DFT results

According to r2SCAN, a dilute Al solute in W [Im-3m] (remark: it replaces W) has a solution energy relative to the elemental solute of 0.01 eV, an enthalpy of dissolution per solute atom at saturation of 0.33 eV, a volume change of -1.5 Å³ per solute atom and a strongest impurity–vacancy binding energy (vacancy on a neighbouring site) of 0.21 eV.
According to r2SCAN, a dilute Si impurity in Co1 P1 W1 [#62] (remark: it replaces P; with a chemical potential of -0.88 eV for the replaced atom) has a solution energy relative to the elemental solute of -0.65 eV.
At the r2SCAN level, a dilute As impurity in Ca1 Pd1 Si1 [#14] (remark: it replaces Si; with a chemical potential of -0.62 eV for the replaced atom) shows a solution energy relative to the elemental solute of -1.18 eV.
According to r2SCAN, a dilute Ba impurity in awaruite (FeNi3) (remark: it replaces Fe; with a chemical potential of -0.51 eV for the replaced atom) has a solution energy relative to the elemental solute of 4.50 eV.
At the r2SCAN level, a dilute As impurity in Rh2 Si3 Y3 [#63] (remark: it replaces Si; with a chemical potential of -1.31 eV for the replaced atom) shows a solution energy relative to the elemental solute of -2.44 eV.
At the r2SCAN level, a dilute Mn impurity in S1 Sb3 Zr5 [#193] (remark: it replaces Zr; with a chemical potential of -0.96 eV for the replaced atom) shows a solution energy relative to the elemental solute of 0.55 eV.